CaLaAl2Si2 (space group P-6m2) by DFT (r2SCAN) → cell volume (6 atoms) 136.4 Å³
CaCoSn (space group P4/nmm) by DFT (PBEsol) → conventional cell volume (Z = 2) 129.3 Å³
ordered Ta0.5Nb0.5As0.5P0.5 (space group Imm2) by PET-OMAD-S (machine-learned potential) → volume of the conventional unit cell 130.8 Å³, number of atoms in the cell 8
LaC2IO6 (space group C2/c) by r2SCAN+rVV10 → unit cell volume 595.2 Å³, number of atoms in the cell 40
Ta2I (space group C2/m) by DFT (r2SCAN) → volume of the unit cell 128.4 Å³, number of atoms in the cell 6
InGa (space group Aem2) by DFT (r2SCAN) → unit-cell volume (16 atoms) 384.4 Å³
SrMg3SiN4 (space group I41/a) by HSEsol → unit-cell volume (Z = 16) 1760 Å³
Sr3CoCrO6 (space group R-3c) by PBE+U → conventional cell volume (hexagonal axes, 66 atoms) 858.7 Å³
Co3VSe4 (space group R3m) by r2SCAN+rVV10 → volume of the unit cell (hexagonal axes) 485.8 Å³, number of atoms in the cell 24
SrAg6Sn6 (space group Immm) by DFT (r2SCAN) → volume of the unit cell (26 atoms) 587.6 Å³
dhcp cobalt (space group P63/mmc) by DFT (r2SCAN) → unit-cell volume 42.72 Å³, number of atoms in the cell 4
PtIr (space group Pmmn) by BEEF-vdW → conventional cell volume 61.04 Å³, number of formula units Z 2